First-principles data

At the r2SCAN+rVV10 shifted to the HSE06 gap level, orthorhombic Sr3SnAt2 (Immm, No. 71) shows a static refractive index n(0) of 3.17, an ε∞ of 10.1, an index of refraction n for 589 nm light of 3.10, a Δn (long-wavelength limit) of 0.373, a birefringence value (Δn) at λ = 589 nm of 0.185 and a threshold energy for direct absorption of 1 per micrometer of 0.50 eV.

According to r2SCAN+rVV10 shifted to the HSE06 gap, Cs2TlPCl6 (Fm-3m) has a static refractive index n(0) of 2.30, an ε∞ of 5.27, an index of refraction n for 589 nm light of 2.60, a threshold energy for direct absorption of 1 per micrometer of 1.47 eV, a theoretical energy difference ΔE (absorption onset minus band gap) of 0.02 eV and a threshold energy for direct absorption of 10 per micrometer of 2.31 eV.

At the r2SCAN shifted to the HSE06 gap with spin–orbit coupling level, C7H14BiNO2S2 (P21) shows a static refractive index n(0) of 1.90, an ε∞ of 3.62, an index of refraction n for 589 nm light of 1.98, a Δn (long-wavelength limit) of 0.060, a birefringence value (Δn) at λ = 589 nm of 0.068 and an Abbe value of 16.

At the r2SCAN shifted to the HSE06 gap level, orthorhombic AgN3O4 (Pbca, No. 61) shows a static refractive index n(0) of 1.86, an ε∞ of 3.45, an index of refraction n for 589 nm light of 1.92, a Δn (long-wavelength limit) of 0.425, a birefringence value (Δn) at λ = 589 nm of 0.486 and an Abbe value of 18.